Calculated properties

Li-Gd-Pd-Sn compound LiGdPdSn in F4̄3m by r2SCAN → electrons per atom (filled shells, Gd 5d) 2.4, band centre from the valence band top (filled shells, Gd 5d) -2.27 eV, electrons per atom (filled shells, Gd 4f) 7.0, band centre from the valence band top (filled shells, Gd 4f) -5.40 eV, electrons per atom (filled shells, Pd 4d) 9.3, band centre from the valence band top (filled shells, Pd 4d) -3.39 eV
strontium palladium zinc silicide Sr₂PdZn₄Si₃ in P4̄m2 by r2SCAN → electrons per atom (filled shells, Pd 4d) 9.6, band centre from the Fermi level (filled shells, Pd 4d) -3.06 eV, electrons per atom (filled shells, Zn 3d) 10, band centre from the Fermi level (filled shells, Zn 3d) -7.69 eV, electrons per atom (filled shells, Si 3p) 4.0, band centre from the Fermi level (filled shells, Si 3p) -2.80 eV
Sc₆AsN₂S₃ in C2/m by r2SCAN → electrons per atom (filled shells, N 2p) 4.3, band centre from the Fermi level (filled shells, N 2p) -4.21 eV, electrons per atom (filled shells, S 3p) 4.8, band centre from the Fermi level (filled shells, S 3p) -4.91 eV
Ba5(BO3)3Cl in C2221 by r2SCAN → electrons per atom (filled shells, Ba 5p) 5.9, band centre from the valence band top (filled shells, Ba 5p) -10.86 eV, electrons per atom (filled shells, B 2p) 1.1, band centre from the valence band top (filled shells, B 2p) -3.81 eV, electrons per atom (filled shells, O 2p) 5.2, band centre from the valence band top (filled shells, O 2p) -2.27 eV